DFT results

cuspidine-type Ga2Gd4O9 was studied in r2SCAN, where its rms displacement at 298 K (O, a) equals 0.085 Å, its rms displacement at 298 K (O, b) equals 0.084 Å and its rms displacement at 298 K (O, c) equals 0.092 Å.
Within r2SCAN+rVV10, CaSn2Sb (P4/mmm) is found to have a states at the Fermi level per eV per atom of its element (Ca 3d) of 0.31, a states at the Fermi level per eV per atom of its element (Sn 5s) of 0.067, a states at the Fermi level per eV per atom of its element (Sn 5p) of 0.51, a states at the Fermi level per eV per atom of its element (Sb 5s) of 0.056 and a states at the Fermi level per eV per atom of its element (Sb 5p) of 0.35.